Simulation summary

formula  symmetry  theory  specific heat capacity at constant volume cV (T = 298 K) [J/(g K)]
VO(PO4)  P4/n  r2SCAN+rVV10  0.684
orthorhombic ZnGaON  Pmc2_1, #26  r2SCAN  0.457
Y2ZnS4  Fd-3m  r2SCAN  0.433
Gd3MnGaS7  P63  r2SCAN  0.335
orthorhombic lead uranate (PbUO4)  Pbcm, #57  r2SCAN  0.248
tetragonal lead palladium fluoride PbPdF4  I4/mcm, #140  r2SCAN  0.341
monoclinic C6H12N2S2  P2_1/c, #14  r2SCAN+rVV10  1.02
orthorhombic BaCaMgSbP  Cmc2_1, #36  r2SCAN+rVV10  0.332
tetragonal cadmium sulphide (CdS)  P4_2/mnm, #136  r2SCAN+rVV10  0.320
monoclinic indium disilicate (In2Si2O7)  C2/m, #12  r2SCAN  0.466
monoclinic tantala (Ta2O5)  C2/m, #12  r2SCAN  0.299
tetragonal vanadyl molybdate (VMoO5)  P4/n, #85  r2SCAN+U+rVV10  0.553
cubic K3SbO3  P2_13, #198  r2SCAN  0.534
monoclinic KNiAl2(PO4)3·2H2O  C2/c, #15  r2SCAN+U  0.777
SrAgF5  C2/c  r2SCAN  0.533
SrCu2(BO3)2  I-42m  r2SCAN  0.552
monoclinic magnesium indium fluoride Mg3In2F8  C2/m, #12  r2SCAN+rVV10  0.603
rhombohedral Ni2HfGeO6  R3, #146  r2SCAN+U  0.405
orthorhombic barium strontium titanium oxide BaSr2TiO5  Immm, #71  r2SCAN  0.429
orthorhombic lead bromide iodide (PbIBr)  Pnma, #62  r2SCAN+rVV10  0.178
tetragonal strontium copper oxychloride (Sr2CuO2Cl2)  I4/mmm, #139  r2SCAN  0.460
monoclinic Cs2Mg(SCN)4·2H2O  C2/c, #15  r2SCAN+rVV10  0.643
cubic Cs2Sr2(CO3)3  I2_13, #199  r2SCAN  0.439
monoclinic calcium tellurite (CaTeO3)  P2_1, #4  r2SCAN  0.459